Calculated properties

compound, space group, theory, E_form [eV atom⁻¹]
CaRh3SiGe, "P-6m2, no. 187", DFT-r2SCAN, -0.85